First-principles data

According to MACE-MPA-0 (machine-learned potential), C2Sc3 (space group R-3m) has a unit cell volume (hexagonal axes, Z = 3) of 249.1 Å³.
At the DFT-r2SCAN level, La2O9Pd3 (space group I23) shows a unit cell volume (Z = 4) of 746.5 Å³.
According to DFT-r2SCAN, Ga2Y (space group P6/mmm) has a unit cell volume of 62.52 Å³, a number of formula units Z of 1 and a volume per atom of 20.84 Å³.
According to PET-OMat-S (machine-learned potential), CaCuO2 (space group Cmmm) has a unit cell volume of 198.7 Å³, a number of atoms in the cell of 16 and a volume per atom of 12.42 Å³.
According to MACE-MPA-0 (machine-learned potential), V3CoNi2Si3 (space group P3m1) has a unit cell volume (9 atoms) of 124.1 Å³.
According to DFT-r2SCAN, GeRhTi (space group Ima2) has a unit cell volume of 537.8 Å³ and a number of formula units Z of 12.
At the PET-OMat-S (machine-learned potential) level, Al5Ga3N8 (space group C222) shows a unit cell volume of 285.0 Å³ and a number of atoms in the cell of 32.
According to PBE+D3(BJ), TaWSe4 (space group P-3m1) has a unit cell volume of 247.5 Å³ and a number of atoms in the cell of 12.
According to DFT-r2SCAN, AgBaIn5 (space group P4/mmm) has a unit cell volume (Z = 1) of 194.7 Å³.
At the HISS level, B3Ru2 (space group P63/mmc) shows a unit cell volume (10 atoms) of 90.74 Å³.
At the DFT-PBEsol level, AlInSb2 (space group R3m) shows a unit cell volume (hexagonal axes, 12 atoms) of 382.4 Å³ and a volume per atom of 31.87 Å³.
According to N12, CaGaSc (space group P63/mmc) has a unit cell volume of 135.9 Å³ and a number of atoms in the cell of 6.
According to r2SCAN+D4, SSb2Te2 (space group R-3m) has a unit cell volume (hexagonal axes, 15 atoms) of 453.0 Å³.
At the r2SCAN+rVV10 level, GeLi2Se3 (space group P21/c) shows a unit cell volume of 540.2 Å³ and a number of formula units Z of 4.
According to DFT-PBEsol, HgZnSe2 (space group Pmc21) has a unit cell volume of 203.1 Å³ and a number of formula units Z of 2.
At the DFT (LDA) level, Cd3Ga2SiO8 (space group Cm) shows a unit cell volume (Z = 2) of 319.8 Å³ and a volume per atom of 11.42 Å³.
According to r2SCAN+rVV10, K2TaCl6 (space group Fm-3m) has a unit cell volume (Z = 4) of 941.0 Å³.
According to DFT-r2SCAN, Co4Fe3Si (space group R-3m) has a unit cell volume (hexagonal axes) of 269.3 Å³ and a number of formula units Z of 3.
According to DFT-r2SCAN, Ac2AsBa2LaS4 (space group I4/mmm) has a unit cell volume of 606.6 Å³, a number of atoms in the cell of 20 and a volume per atom of 30.33 Å³.
At the SevenNet-0 (machine-learned potential) level, MoPd2 (space group I4/mmm) shows a unit cell volume of 91.52 Å³, a number of atoms in the cell of 6 and a volume per atom of 15.25 Å³.
At the DFT (LDA) level, A15 Mo3Si (space group Pm-3n) shows a unit cell volume of 113.9 Å³, a number of formula units Z of 2 and a volume per atom of 14.24 Å³.
At the HSEsol level, AlKS2 (space group C2/c) shows a unit cell volume (Z = 4) of 420.2 Å³.
At the DFT-r2SCAN level, Zr3P (space group P42/n) shows a unit cell volume (32 atoms) of 631.4 Å³ and a volume per atom of 19.73 Å³.
At the r2SCAN+rVV10 level, GeHfTa (space group I4/mmm) shows a unit cell volume (Z = 4) of 216.7 Å³ and a volume per atom of 18.06 Å³.
According to DFT-PBEsol, CdCu2SSe3Sn (space group Cm) has a unit cell volume of 370.0 Å³ and a number of formula units Z of 2.
At the PET-MAD-S 1.6 (machine-learned potential) level, Y4CuAg2In (space group R-3m) shows a unit cell volume (hexagonal axes, Z = 3) of 570.8 Å³ and a volume per atom of 23.79 Å³.
According to DFT-r2SCAN, TaCu (space group Pm-3m) has a unit cell volume (Z = 1) of 29.77 Å³.
At the DFT-PBEsol level, Ga4In8P3Sb9 (space group Fmm2) shows a unit cell volume of 2882 Å³ and a number of formula units Z of 4.
At the DFT-r2SCAN level, STi2Zr (space group Cmc21) shows a unit cell volume of 267.4 Å³, a number of atoms in the cell of 16 and a volume per atom of 16.71 Å³.
According to DFT-r2SCAN, Ag3Mg5 (space group P4/mmm) has a unit cell volume (8 atoms) of 151.8 Å³.
According to PET-OMat-S (machine-learned potential), Co2FeGa (space group Fm-3m) has a unit cell volume (Z = 4) of 187.2 Å³.
According to SevenNet-0 (machine-learned potential), AlFe6In3Si6 (space group P1) has a unit cell volume (16 atoms) of 216.9 Å³.